With DFT-r2SCAN, we obtain for Zr2AlGe3 in Amm2 a resistivity times mean free path along worst axis of 38.0 ×10⁻¹⁶ Ω m².

Calculations on Nb5S2 in C2/c with DFT-r2SCAN yield a resistivity times mean free path along worst axis of 32.3 ×10⁻¹⁶ Ω m².

Calculations on Rh6YCaB4 in Pmmm, no. 47 with DFT-r2SCAN yield a resistivity times mean free path along worst axis of 23.4 ×10⁻¹⁶ Ω m² and a spin polarisation of current of 9 %.

With DFT-r2SCAN, we obtain for Chevrel-type Mo6CdS8 a resistivity times mean free path along worst axis of 34.5 ×10⁻¹⁶ Ω m².

Calculations on platinum monosilicide in R-3m, no. 166 with DFT-r2SCAN yield a resistivity times mean free path along worst axis of 10.9 ×10⁻¹⁶ Ω m².

Calculations on La2Ni2Rh in Immm with DFT-r2SCAN yield a resistivity times mean free path along worst axis of 19.9 ×10⁻¹⁶ Ω m².

With DFT-r2SCAN, we obtain for ZnCu3Y2 in Cm, no. 8 a resistivity times mean free path along worst axis of 20.1 ×10⁻¹⁶ Ω m².

With DFT-r2SCAN, we obtain for NbMn2Pd8 in C2/m a resistivity times mean free path along worst axis of 33.8 ×10⁻¹⁶ Ω m².

Calculations on Zn2IrBa in Cmcm, no. 63 with DFT-r2SCAN yield a resistivity times mean free path along worst axis of 28.4 ×10⁻¹⁶ Ω m².

Calculations on AlNi3Y4 in Pmm2, no. 25 with DFT-r2SCAN yield a resistivity times mean free path along worst axis of 67.1 ×10⁻¹⁶ Ω m².

Calculations on Ga2In3 in P4/mbm, no. 127 with DFT-r2SCAN yield a resistivity times mean free path along worst axis of 10.9 ×10⁻¹⁶ Ω m².

With DFT-r2SCAN, we obtain for OsCaSi in P4/nmm, no. 129 a resistivity times mean free path along worst axis of 116 ×10⁻¹⁶ Ω m².